GaMoTe$_2$ (P1)
functional: r²SCAN+rVV10
total spin moment: 0.00 μB/formula unit

Zr$_3$C$_2$N (Immm)
functional: DFT-r2SCAN
magnetic moment: 0.00 μB/formula unit

Mn$_2$Fe$_4$CoNi$_5$ (Pmm2)
functional: DFT-r2SCAN
remark: another spin order may be lower
net magnetic moment per formula unit: 22.72 μB

MgW6O12 (R3)
functional: DFT-r2SCAN
net magnetic moment: 0.00 μB/formula unit

orthopyroxene-type manganese metagermanate
functional: r²SCAN+D3
remark: D3 may have made this false; in its own antiferromagnetic order
total spin moment: 0.00 μB per formula unit

Co$_2$Ni$_3$Pt$_5$Cu$_6$ (P1)
functional: DFT-r2SCAN
remark: another spin order may be lower
net moment: 6.89 μB per formula unit

orthorhombic gadolinium orthoferrite
functional: DFT-r2SCAN
remark: the magnetic order is undecided
magnetic moment: 0.00 μB per formula unit

V5C4 (I4/m)
functional: DFT-r2SCAN
total magnetic moment: 0.00 μB per formula unit

copper(II) oxide (R$\bar{3}$c)
functional: r²SCAN+U+rVV10
magnetic moment: 0.00 μB/formula unit

WB$_2$Se$_2$S$_2$ (P3m1)
functional: rev-vdW-DF2
total magnetic moment: 0.00 μB per formula unit

Mn$_2$FeCrO$_6$ (R3)
functional: DFT-r2SCAN
magnetic moment: 0.00 μB per formula unit

Ba3CoN2O (P4/mmm)
functional: PBEsol+SOC
remark: other calculations of this phase find no net moment
magnetic moment: 1.56 μB/formula unit